First-principles data

According to r2SCAN+rVV10, a (10-11)-oriented Ba2Zn2Bi2O surface [P6_3/mmc] (terminated by a half-occupied layer of Ba over Bi) has a mean in-plane tensile surface stress of 0.6 N/m.

According to r2SCAN+rVV10, MgZnSnSe4 [I-4] has a specific heat at constant volume at 298 K of 0.314 J/g·K.

According to r2SCAN+rVV10, CoTa4Te4 [Pbam] has a DOS at E_F with SOC of 0.37 per eV per atom.

At the r2SCAN+rVV10 level, Ni3P2 [P-4m2] shows an atomic volume of 11.9 A^3/atom.

According to hybrid DFT (HSE06), PbAt2 [R-3m] has a calculated band gap of 2.11 eV.

At the DFT (r2SCAN) level, Sc2RhAu [P4/mmm] shows a DOS at E_F with SOC of 0.53 per eV per atom.

According to PET-OMAD-S (machine-learned potential), Ta3Zr2Fe2 [C2/m] has an atomic volume of 17.0 A^3/atom.

According to hybrid DFT (HSE06), the (21-34) surface of Bi3InO6 [R-3] (ending in O over O and Bi2O, from the bulk band edges) has a surface ionization potential (IP) of 5.57 eV.

At the optB88-vdW level, bismuth at the selenium position (site 7 of 10) in ZrSnPt3Se10 [P3m1] (1-in-30 replacement) (remark: doubtful: it includes the strain energy of another functional's geometry) shows a substitution energy of 0.59 eV.

At the DFT (r2SCAN) level, Ca2Ag3Al [P6_3/mmc] shows a real part ε_1 of the complex permittivity for 633 nm light of -13 and an imaginary dielectric function ε_2(633 nm) of 16.

According to DFT (r2SCAN), Nb4Mo2Ge3C3 [C2/c] has an EFG V_zz (Mo) of -2.39 ×10²¹ V/m², an asymmetry parameter of the electric field gradient at Mo of 0.06, a Mo NQCC (absolute value) of 1.27 MHz and a highest ν_NQR(Mo) of 0.382 MHz.

At the r2SCAN+rVV10, against HSE06's band edges level, an interstitial hydrogen atom in Ca3Pb2SnTe6 [C2/m] shows a donor CTL below the CB minimum of 1.27 eV, a defect acceptor level above the valence band edge of 0.53 eV, a min(E_T − E_V, E_C − E_T) for the deepest defect level of 0.53 eV and a H⁺ interstitial formation energy at the valence band edge of 1.47 eV.